Computed values

- AlLaO5Sr2 [Fmmm, orthorhombic]: DFT-r2SCAN conventional cell volume 1032 Å³, number of atoms in the cell 72
- Ge2SSe [R-3m, rhombohedral]: DFT-PBEsol conventional cell volume (hexagonal axes) 242.1 Å³, number of formula units Z 3
- Cl2Pd [C2/m, monoclinic]: r²SCAN+rVV10 conventional cell volume (12 atoms) 273.5 Å³
- C2HfSe2Th2 [I41/acd, tetragonal]: DFT-r2SCAN conventional cell volume (Z = 8) 1169 Å³, volume per atom 20.88 Å³
- Hf9Mg6N16 [P2, monoclinic]: DFT-HSE06 conventional cell volume (Z = 1) 358.7 Å³
- LaSiZn [F222, orthorhombic]: DFT-PBEsol conventional cell volume (Z = 8) 517.0 Å³
- KRh2Zn2B [P4/mmm]: DFT-r2SCAN conventional cell volume 101.5 Å³, number of atoms in the cell 6
- Li8Sn [I4/mmm]: DFT-r2SCAN conventional cell volume (Z = 2) 353.4 Å³
- DyH2 [Fm-3m]: DFT-r2SCAN conventional cell volume (12 atoms) 139.0 Å³
- O3SeSr [P21/m, monoclinic]: DFT-r2SCAN conventional cell volume 153.1 Å³, number of formula units Z 2
- CdS2Sn [P-6m2, hexagonal]: optB88-vdW conventional cell volume (8 atoms) 255.5 Å³, volume per atom 31.94 Å³
- AuO4V [C2/c, monoclinic]: DFT-r2SCAN conventional cell volume (Z = 4) 298.8 Å³